Cs4TlBr5 in I4 was studied in MACE-MPA-0 (machine-learned potential), where its unit cell volume (20 atoms) equals 957.3 Å³.
SiGe7 in P-4m2 was studied in HSE06, where its cell volume equals 180.4 Å³ and its number of formula units Z equals 1.
SnZn4S5 in R3m was studied in PET-OMat-S (machine-learned potential), where its unit cell volume (hexagonal axes, 30 atoms) equals 643.9 Å³.
Ge4TeSeS4 in P1 was studied in GGA-PBEsol, where its volume of the unit cell equals 321.7 Å³ and its number of formula units Z equals 1.
CoAl2 in P-3m1 was studied in MACE-MPA-0 (machine-learned potential), where its unit cell volume (3 atoms) equals 40.56 Å³.
FeCo3PtNi3 in P4mm was studied in MACE-MPA-0 (machine-learned potential), where its conventional cell volume equals 94.32 Å³, its number of formula units Z equals 1 and its volume per atom equals 11.79 Å³.
Mg3Ge2 in P4/mbm was studied in PET-OMAD-S (machine-learned potential), where its volume of the conventional unit cell equals 198.0 Å³, its number of atoms in the cell equals 10 and its volume per atom equals 19.80 Å³.
Within r²SCAN, NaHS (sodium sulfhydrate) in Ama2 is found to have a cell volume V of 264.2 Å³ and a number of formula units Z of 4.
Within GGA-PBE, YSi2NbO8 in I-4m2 is found to have a volume of the unit cell (24 atoms) of 271.0 Å³.
Within r²SCAN, Fe2CuGe2 in Pmma is found to have a cell volume of 135.1 Å³ and a number of atoms in the cell of 10.
Within PET-MAD-S 1.6 (machine-learned potential), Al5P2AsSb2 in R3m is found to have a volume of the conventional unit cell (hexagonal axes) of 1464 Å³ and a number of formula units Z of 6.
Within GGA-PBE, Ti3MoAl2 in P-3m1 is found to have a unit cell volume (Z = 1) of 96.60 Å³ and a volume per atom of 16.10 Å³.
Within AM05, half-Heusler TiCoSb in F-43m is found to have a volume of the conventional unit cell (Z = 4) of 196.4 Å³.
Sn2AsP in Amm2 was studied in PET-MAD-S 1.6 (machine-learned potential), where its volume of the unit cell equals 567.5 Å³ and its number of formula units Z equals 6.
Within HSE06, ZrTaFeAl3 in R3m is found to have a cell volume (hexagonal axes) of 290.1 Å³, a number of formula units Z of 3 and a volume per atom of 16.12 Å³.
TlBiF4 in P4/mmm was studied in SCAN, where its unit cell volume (Z = 1) equals 104.6 Å³.
Within MACE-MPA-0 (machine-learned potential), CrB-type nickel monoboride is found to have a unit cell volume (Z = 4) of 63.52 Å³.
Within MACE-MPA-0+D3(BJ) (machine-learned potential), Cs2Sn2Br3I3 in Pmmm is found to have a unit-cell volume of 432.7 Å³ and a number of formula units Z of 1.
Within HSE06, SrAgIn in Imm2 is found to have a conventional cell volume (Z = 4) of 337.3 Å³.
MgZn3S4 in P-43m was studied in HSE06, where its volume of the conventional unit cell equals 164.9 Å³ and its number of formula units Z equals 1.
CdHgZn2Se4 in P-42m was studied in AM05, where its volume of the conventional unit cell equals 203.9 Å³, its number of formula units Z equals 1 and its volume per atom equals 25.48 Å³.
Mg2HfN2 in P-3m1 was studied in vdW-DF-cx, where its unit cell volume (Z = 1) equals 67.00 Å³.
Within TPSS, C (carbon) in Fd-3m is found to have a unit cell volume of 45.57 Å³ and a number of atoms in the cell of 8.
Si2BP in I2_12_12_1 was studied in r²SCAN, where its volume of the conventional unit cell (Z = 4) equals 246.2 Å³.
HfSn3S8 in R-3m was studied in GGA-PBE, where its unit-cell volume (hexagonal axes, Z = 3) equals 873.8 Å³.
Within PET-OMAD-S+D3(BJ) (machine-learned potential), Al2Se5 in C2/m is found to have a cell volume V (14 atoms) of 314.7 Å³.
Within r²SCAN+rVV10, MgPdBi2 in P4/nmm is found to have a cell volume V (8 atoms) of 188.6 Å³.
Within PET-OMAD-S (machine-learned potential), Cu4Si2Te3Se3 in P1 is found to have a cell volume (12 atoms) of 273.3 Å³.
Within LDA, BaFCl in P4/nmm is found to have a unit cell volume (6 atoms) of 131.5 Å³.
Within GGA-PBEsol, Ti4Al3Ag in I4/mmm is found to have a unit-cell volume (Z = 2) of 254.4 Å³ and a volume per atom of 15.90 Å³.
Within r²SCAN, ThCoC2 in Amm2 is found to have a conventional cell volume (Z = 2) of 105.0 Å³ and a volume per atom of 13.13 Å³.
MgBeS2 in P3m1 was studied in r²SCANh, where its unit cell volume (4 atoms) equals 67.12 Å³.